Simulation summary

According to r2SCAN, LuP5O14 in C2/c has an enthalpy of formation of -2.5 eV per atom.
According to HSE06, Bi12PdTa3O27F in P1 has a computed band gap of 2.2 eV.